Calculated properties

Q: What does HSE06 give for F6KMgV in Imma?
A: The computed direct gap Eg^dir is 3.75 eV.

Task: estimate the r2SCAN result for Hg2INaO2 in P6222.
Answer: 1D u_rms(Na) at 0 K 0.074 Å, 1D u_rms(Hg) at 0 K 0.039 Å, 1D u_rms(O) at 0 K 0.063 Å and 1D u_rms(I) at 0 K 0.048 Å

Task: estimate the r2SCAN+rVV10 shifted to the HSE06 gap result for MnRb2SSe2 in P-1.
Answer: static refractive index n(0) 2.55, ε∞ 6.49, refractive index at a wavelength of 589 nm 2.25, optical anisotropy Δn in the long-wavelength limit 0.654, Δn(589 nm) 0.811 and photon energy at which the direct absorption coefficient reaches 1 μm⁻¹ 1.04 eV

Q: What does r2SCAN give for BaSrNiO4 in I4mm?
A: The mean-field critical temperature is 482 K, the Curie-Weiss temperature θCW is 482 K and the magnon bandwidth W is 744 meV.

Q: What does r2SCAN give for BaAl4O7 in C2/c (at 600 K)?
A: The third-order force as a percentage of the second-order force for classical thermal displacements is 20, the 4ph percentage of the scattering rate of heat-carrying modes is 13 and the percentage of κ_lat carried by phonon coherences is 22.

Task: estimate the r2SCAN+U result for MoO48Sc11W12 in P2/m.
Answer: ρ 7.02 g cm⁻³ and energy above the convex hull of competing phases 0 meV atom⁻¹

Q: What does r2SCAN+rVV10 give for Se6SrY5 in C2/m?
A: The unscreened Drude plasma frequency ħω_p is 4.60 eV, the lowest principal unscreened plasma frequency is 4.10 eV, the lowest plasmon energy is 2.49 eV, the above-plasmon transparency window width is 0.00 eV, the plasmonic quality factor −ε1/ε2 at 633 nm is 2.3 and the opaque-surface solar absorptance α_sol is 34 %.

Q: What does r2SCAN give for N3TiW in Imm2?
A: The ρ is 8.34 g cm⁻³, the cohesive energy of the solid is 6.37 eV/atom and the N(EF) is 0.26 per eV per atom.

Q: What does r2SCAN give for Al5AsInSb5 in P3m1?
A: The lowest zone-centre optic mode frequency (negative when imaginary) is 32.32 cm^-1.

Q: What does r2SCAN+rVV10 give for Cl8CsH2I in P-1?
A: The chlorine 3p band centre (filled states only, valence band top at zero) is -1.53 eV.

Task: estimate the r2SCAN result for Cu2Si2Zr in I4/mmm.
Answer: magnetization M 0.00 μB/atom

Q: What does HSE06 give for Bi4Te3O4 in Amm2?
A: The DOS near EF (about ±0.4 eV) is 0.100 states/eV per atom.

Task: estimate the r2SCAN result for HfZr2Rh5 in Pbam.
Answer: number of electrons in occupied 5d states per Hf atom 2.8, mean energy of the filled hafnium 5d states measured from the Fermi level -3.13 eV, number of electrons in occupied 4d states per Zr atom 2.9, mean energy of the filled zirconium 4d states measured from the Fermi level -3.02 eV, number of electrons in occupied 4d states per Rh atom 8.3 and mean energy of the filled rhodium 4d states measured from the Fermi level -2.75 eV

Task: estimate the r2SCAN+rVV10 result for K3Pu2ZrTe6 in C2/m.
Answer: E_hull 3 meV atom⁻¹, cohesive energy of the solid 3.96 eV/atom, ρ 5.79 g cm⁻³ and spin-orbit-corrected formation energy per atom -1.336 eV/atom

Q: What does r2SCAN+rVV10 give for Ba2InSbP in P21/m?
A: The bulk elastic modulus is 30 GPa.

Q: What does HSE06 give for the (010) surface of Pt3In2Sb in Cmcm (3.5 Å film)?
A: The DOS near EF (about ±0.2 eV) is 0.275 states/eV per atom.

Q: What does r2SCAN+rVV10 with HSE06 band edges give for ScAl3(110) [Pm-3m]/ZrMo2O8(001) [C2/c] (remark: this method failed a lab check: a barrier's change between two metals on one substrate)?
A: The electron injection barrier is 0.38 eV and the hole injection barrier is 3.95 eV.

Task: estimate the r2SCAN+rVV10 result for single-layer BiOCl contacted by Co(0001).
Answer: work per unit area to rigidly separate the interface 0.489 J/m^2, equilibrium interlayer distance deq 2.551 Å, contact work function 5.102 eV and vacuum-level shift ΔE_vac upon sheet adsorption -0.773 eV

Q: What does r2SCAN+rVV10 give for melt-quenched amorphous 68.4SiO2-18.4Al2O3-13.2P2O5 (mol%) (remark: a learned potential made the glass; this method failed its lab check; its conductivities tend to be low)?
A: The harmonic (Allen-Feldman) thermal conductivity at 100 K is 0.426 W/m-K, the harmonic (Allen-Feldman) thermal conductivity at 150 K is 0.589 W/m-K, the harmonic (Allen-Feldman) thermal conductivity at 200 K is 0.703 W/m-K, the harmonic (Allen-Feldman) thermal conductivity at 250 K is 0.786 W/m-K, the harmonic (Allen-Feldman) thermal conductivity at 400 K is 0.936 W/m-K and the harmonic (Allen-Feldman) thermal conductivity at 500 K is 0.992 W/m-K.

Task: estimate the r2SCAN result for Gd4IrCd in F-43m.
Answer: total DOS at the Fermi energy calculated with SOC 0.54 per eV per atom

Q: What does r2SCAN give for Cl2OPu2S in P-4m2?
A: The largest atomic spin magnetic moment is 5.052 μB.

Q: What does r2SCAN+U give for Ce2Cl2O7Ta2 in C2/m?
A: The volume per atom is 14.9 Å3/atom.

Task: estimate the r2SCAN result for AlCu in Pmmn.
Answer: unscreened Drude plasma frequency ħω_p 5.60 eV, lowest principal unscreened plasma frequency 4.98 eV, lowest plasmon energy 16.85 eV, plasmonic quality factor −ε1/ε2 at 633 nm 0.33, opaque-surface solar absorptance α_sol 31 % and T_vis of a 10 nm film 12 %

Task: estimate the r2SCAN result for Ir2Si4Y in Pnma.
Answer: density of states at the Fermi energy 0.18 per eV per atom

Experimentally, Cu2Mn3O8 (C2/m) has a density of 5.23 g/cm³ (monoclinic, single crystal, directly measured density, not X-ray).
Q: What does r2SCAN+U give for Cu2Mn3O8 in C2/m?
A: The modulus of elasticity in shear is 75.4 GPa, the Young modulus is 195 GPa, the transverse contraction ratio is 0.29, the ρ is 5.32 g cm⁻³, the inverse volume compressibility is 153 GPa and the universal anisotropy index (5G_V/GR + KV/KR − 6) is 0.95.

Task: estimate the r2SCAN result for Au2Mg7Pt2 in Imm2.
Answer: ħω_p 5.27 eV, Fermi-surface rms average of vF 7.93 ×10⁵ m/s, electrical resistivity times electron MFP 14.8 ×10⁻¹⁶ Ω m², smallest principal plasma frequency 4.77 eV, maximum plasma frequency 5.83 eV and ρλ along the most favorable axis 12.7 ×10⁻¹⁶ Ω m²

Task: estimate the HSE06 result for Ga vacancy in amorphous Ga2O3 (remark: this method missed its lab check; a learned potential made the glass; only 2 of 6 sites gave a value).
Answer: σ of the vertical level E − EV over sites, q = -2 → -1 0.06 eV

Q: What does r2SCAN+rVV10 give for C14H17NO3 in Cc?
A: The electron m* (∥ b) is 5.9 m₀, the electron mass parallel to the c-axis is 12 m₀ and the electron effective mass perpendicular to the bc plane is 22 m₀.

Task: estimate the r2SCAN+U shifted to the HSE06 gap result for Br6GaKU in P-31c.
Answer: computed excess of the optical onset over the energy gap 0.03 eV, photon energy at which the direct absorption coefficient reaches 10 μm⁻¹ 4.52 eV, α_direct at λ = 589 nm 0.00 per μm and ideal solar cell efficiency for a 0.5 μm thick absorber with direct absorption only 6.4 %

Task: estimate the r2SCAN result for GeO6PbTe in P-6c2.
Answer: cell parameter a 5.096 Å, length of lattice vector c 10.99 Å, ρ 6.763 g cm⁻³ and mean nearest-neighbour (NN) spacing 1.983 Å

Q: What does HSE06 give for S vacancy in Cu2MgSiSe3S in Cm?
A: The transition level (2+/0) above Ev is 0.57 eV and the transition level (2+/0) below Ec is 1.65 eV.

Q: What does r2SCAN+rVV10 give for the Ga2SbSc5(001) surface in I4/mcm?
A: The electron work function is 3.91 eV.